1. CsTaB2O6 (Pmn21), F on O's site, site 2a at 0 0.04 0.38, in the growth that favours it most: r2SCAN with HSE06 band edges (remark: further charges may be stable) formation energy in the +1 charge state with the Fermi level at the valence band maximum -3.95 eV, formation energy in the 0 charge state with the Fermi level at the valence band maximum 0.36 eV
2. silicon(IV) selenide (I4/mcm, No. 140), silicon-on-selenium antisite defect, in the growth that favours it most: r2SCAN+rVV10 with HSE06 band edges (remark: further charges may be stable) formation energy in the 0 charge state with the Fermi level at the valence band maximum 2.55 eV, formation energy in the -1 charge state with the Fermi level at the valence band maximum 4.13 eV, formation energy in the -2 charge state with the Fermi level at the valence band maximum 7.42 eV
3. CaCuFS (P4/nmm, No. 129), lanthanum replacing calcium, in the growth that favours it most: r2SCAN with HSE06 band edges (remark: further charges may be stable) formation energy in the +1 charge state with the Fermi level at the valence band maximum -0.41 eV, formation energy in the -1 charge state with the Fermi level at the valence band maximum 5.40 eV
4. Zn5Se4S (R3m), V on Zn's site, site 3a at 0 0 0.2, in the growth that favours it most: r2SCAN with HSE06 band edges formation energy in the +3 charge state with the Fermi level at the valence band maximum 0.71 eV, formation energy in the +2 charge state with the Fermi level at the valence band maximum 0.24 eV, formation energy in the +1 charge state with the Fermi level at the valence band maximum 0.00 eV, formation energy in the 0 charge state with the Fermi level at the valence band maximum 1.46 eV, formation energy in the -1 charge state with the Fermi level at the valence band maximum 4.46 eV
5. 1T-zirconium(IV) sulfide, phosphorus replacing sulfur, in the growth that favours it most: r2SCAN+rVV10 with HSE06 band edges formation energy in the +3 charge state with the Fermi level at the valence band maximum -1.40 eV, formation energy in the 0 charge state with the Fermi level at the valence band maximum 2.04 eV, formation energy in the -1 charge state with the Fermi level at the valence band maximum 2.61 eV
6. CaP4O11 (Cmce), Li on Ca's site, in the growth that favours it most: r2SCAN with HSE06 band edges (remark: further charges may be stable) formation energy in the 0 charge state with the Fermi level at the valence band maximum 1.11 eV, formation energy in the -1 charge state with the Fermi level at the valence band maximum 3.68 eV
7. P10Si7Sr (P1, No. 1), vacancy on the strontium sublattice, in the growth that favours it most: r2SCAN with HSE06 band edges (remark: further charges may be stable) formation energy in the +2 charge state with the Fermi level at the valence band maximum 0.96 eV, formation energy in the +1 charge state with the Fermi level at the valence band maximum 1.95 eV, formation energy in the -1 charge state with the Fermi level at the valence band maximum 2.70 eV, formation energy in the -2 charge state with the Fermi level at the valence band maximum 3.45 eV
8. gallium sesquisulfide (Imm2, No. 44), nitrogen replacing sulfur, site 4d at 0 0.33 0.24, in the growth that favours it most: r2SCAN with HSE06 band edges (remark: further charges may be stable) formation energy in the 0 charge state with the Fermi level at the valence band maximum 1.99 eV, formation energy in the -1 charge state with the Fermi level at the valence band maximum 2.64 eV
9. CuAlTeS (Cc), Mg on Al's site, in the growth that favours it most: r2SCAN with HSE06 band edges formation energy in the 0 charge state with the Fermi level at the valence band maximum 1.22 eV, formation energy in the -1 charge state with the Fermi level at the valence band maximum 1.29 eV
10. silver indium selenide (AgIn5Se8) (P-42m, No. 111), vacancy on the indium sublattice, site 1b at 0.5 0.5 0.5, in the growth that favours it most: r2SCAN+rVV10 with HSE06 band edges (remark: further charges may be stable) formation energy in the +1 charge state with the Fermi level at the valence band maximum 2.25 eV, formation energy in the -1 charge state with the Fermi level at the valence band maximum 2.29 eV, formation energy in the -2 charge state with the Fermi level at the valence band maximum 2.97 eV, formation energy in the -3 charge state with the Fermi level at the valence band maximum 3.84 eV
11. Be2GeP4Sn (I-4, No. 82), lithium replacing beryllium, site 2c at 0 0.5 0.25, in the growth that favours it most: r2SCAN with HSE06 band edges formation energy in the 0 charge state with the Fermi level at the valence band maximum 1.54 eV, formation energy in the -1 charge state with the Fermi level at the valence band maximum 1.59 eV
12. C22H8F8 (P-1, No. 2), oxygen replacing fluorine, site 2i at 0.24 0.8 0.23, in the growth that favours it most: r2SCAN+rVV10 with HSE06 band edges formation energy in the +1 charge state with the Fermi level at the valence band maximum 1.38 eV, formation energy in the 0 charge state with the Fermi level at the valence band maximum 0.57 eV, formation energy in the -1 charge state with the Fermi level at the valence band maximum 2.24 eV
13. Ca2O10Si2TiZr (P-1, No. 2), nitrogen replacing oxygen, site 2i at 0.39 0.24 0.57, in the growth that favours it most: r2SCAN with HSE06 band edges formation energy in the +3 charge state with the Fermi level at the valence band maximum -2.12 eV, formation energy in the +2 charge state with the Fermi level at the valence band maximum -1.69 eV, formation energy in the 0 charge state with the Fermi level at the valence band maximum 2.54 eV, formation energy in the -1 charge state with the Fermi level at the valence band maximum 4.59 eV
14. perovskite calcium zirconium sulfide, calcium-on-zirconium antisite defect, in the growth that favours it most: r2SCAN with HSE06 band edges (remark: further charges may be stable) formation energy in the 0 charge state with the Fermi level at the valence band maximum 3.02 eV, formation energy in the -1 charge state with the Fermi level at the valence band maximum 3.25 eV, formation energy in the -2 charge state with the Fermi level at the valence band maximum 3.55 eV
15. Mg6SnO8 (Fm-3m), Sb on Sn's site, in the growth that favours it most: r2SCAN with HSE06 band edges (remark: further charges may be stable; The perfect crystal gains by a distortion that a defect or a carrier set off in another calculation, so it is probably unstable at 0 K, and these numbers are for the undistorted form) formation energy in the +1 charge state with the Fermi level at the valence band maximum -3.59 eV, formation energy in the -1 charge state with the Fermi level at the valence band maximum 6.94 eV
16. 4M-yttrium selenide fluoride, chlorine replacing selenium, site 2e at 0.16 0.25 0.99, in the growth that favours it most: r2SCAN with HSE06 band edges (remark: further charges may be stable) formation energy in the +1 charge state with the Fermi level at the valence band maximum -1.86 eV